LiCl (space group P63/mmc) by DFT (r2SCAN) → enthalpy of formation -2.05 eV per atom [measured: LiCl (NaCl structure, Fm-3m): formation enthalpy = -96 kcal/mol (298 K)]
Y₆PtI₁₀ (space group #2), spin-restricted by r2SCAN+rVV10 → enthalpy of formation -1.49 eV per atom